Simulation summary

r²SCAN predicts that YIr2Zn (R3m) has a cell volume V (hexagonal axes) of 228.7 Å³ and a number of atoms in the cell of 12. MACE-MPA-0+D3(BJ) (machine-learned potential) gives BaZrTi2O7 (C2) a cell volume V of 344.8 Å³ and a number of formula units Z of 2. r²SCAN predicts that Mn3Co3Ga2 (P-4m2) has a cell volume V of 96.96 Å³ and a number of formula units Z of 1. r²SCAN predicts that Ba<sub>2</sub>AuO<sub>3</sub> (Immm) has a cell volume V of 221.4 Å³ and a number of formula units Z of 2. r2SCAN+rVV10 gives K<sub>2</sub>HgZn<sub>2</sub>SnTe<sub>6</sub> (C2/c) a cell volume V (Z = 8) of 3335 Å³ and a volume per atom of 34.74 Å³. HSE gives CsOsF<sub>6</sub> (R-3m) a cell volume V (hexagonal axes, 24 atoms) of 476.5 Å³. r²SCAN predicts that HfNiZn<sub>5</sub> (P4/mmm) has a cell volume V (7 atoms) of 107.2 Å³. rev-vdW-DF2 predicts that GaSCl (Amm2) has a cell volume V (Z = 2) of 157.1 Å³ and a volume per atom of 26.19 Å³. MACE-MPA-0 (machine-learned potential) predicts that Mn<sub>2</sub>CoGe (P4/mmm) has a cell volume V (Z = 1) of 48.86 Å³ and a volume per atom of 12.22 Å³. r²SCAN gives CuMgO2 (C2/m) a cell volume V (8 atoms) of 78.00 Å³. GGA-PBE predicts that chalcopyrite MgSiAs<sub>2</sub> has a cell volume V of 385.3 Å³, a number of formula units Z of 4 and a volume per atom of 24.08 Å³. PET-OMat-S+D3(BJ) (machine-learned potential) predicts that zinc-blende CuCl (F-43m) has a cell volume V of 150.5 Å³, a number of formula units Z of 4 and a volume per atom of 18.81 Å³. rVV10+U gives YScAl<sub>2</sub>O<sub>6</sub> (I-42m) a cell volume V of 200.4 Å³ and a number of formula units Z of 2. MS0 gives CaCuP (P6<sub>3</sub>/mmc) a cell volume V of 111.4 Å³ and a number of formula units Z of 2. GGA-PBEsol predicts that CsLiTe (P4/nmm) has a cell volume V (6 atoms) of 202.7 Å³. SevenNet-0 (machine-learned potential) gives RbYSe2 (R-3m) a cell volume V (hexagonal axes) of 376.3 Å³, a number of formula units Z of 3 and a volume per atom of 31.36 Å³.